Calculated properties

AlBP2 in P-4m2 was studied in r2SCAN, where its volume equals 15.8 A^3/atom.